Simulation summary

| Compound | Space group | Functional | Result |
|---|---|---|---|
| BeFe<sub>2</sub>O<sub>4</sub> | Fd-3m | r2SCAN | volume of the unit cell (Z = 8) 518.0 Å³ |
| KBaTeF | P4/nmm | r²SCAN+rVV10 | volume of the unit cell (8 atoms) 242.7 Å³ |
| CuScO | R-3m | r2SCAN | volume of the unit cell (hexagonal axes, Z = 6) 256.3 Å³; volume per atom 14.24 Å³ |
| NbO2 | I41/amd | PET-MAD-S 1.6 (machine-learned potential) | volume of the unit cell (12 atoms) 143.2 Å³ |